According to PBE0+SOC, triclinic AuPbF5 (#2) has an elastic Debye temperature of 135.2 K.